Crystal  Functional  Remark  Hole barrier height [eV]
a-La0.8Zr0.2O0.97N0.42/GaN interface  r²SCAN with hybrid band edges  a learned potential made the glass  -0.922
a-Be2Y2O5/4H-SiC interface  r²SCAN with hybrid band edges  a learned potential made the glass  2.459
Cu3Ni on amorphous SiO2  r²SCAN with HSE06 band edges  a learned potential made the glass; doubtful  5.08
crystalline Zr3Sc on amorphous Al2O3 with 7 O/nm² between them  r²SCAN with HSE06 band edges  a learned potential made the glass; doubtful  4.943
a-Sn0.9Ta0.1O2.05/GaN interface  r²SCAN with hybrid band edges  a learned potential made the glass  1.086
interface between largely disordered AlZn and a-ZrO2, with 7 interfacial O atoms per nm²  r²SCAN with HSE06 band edges  a learned potential made the glass; doubtful  4.189
interface between crystalline ScTiN2 and a-ZrO2, with 2 interfacial O atoms per nm²  r²SCAN with HSE06 band edges  a learned potential made the glass; doubtful  3.836
amorphous La0.8Y0.2O1.29N0.14 on GaN  r²SCAN with hybrid band edges  a learned potential made the glass  -0.432
Cr3Hf on amorphous ZrO2  r²SCAN with HSE06 band edges  a learned potential made the glass; doubtful  4.071
a-Si0.9Be0.1O1.9/GaN interface  r²SCAN with hybrid band edges  a learned potential made the glass  2.538
interface between HfNi and a-SiO2  r²SCAN with HSE06 band edges  a learned potential made the glass; doubtful  5.475
largely disordered AlHf on amorphous Al2O3 with 4.5 O/nm² between them  r²SCAN with HSE06 band edges  a learned potential made the glass; doubtful  4.984